DFT results

Zr2PtSi2 (Immm)
functional: r²SCAN+rVV10
calculated E_g: 0.00 eV

PtCoGe (P2_1/m, #11)
functional: r2SCAN
Ge NQCC (absolute value): 14.4 MHz
maximum germanium nuclear quadrupole resonance (NQR) frequency: 2.37 MHz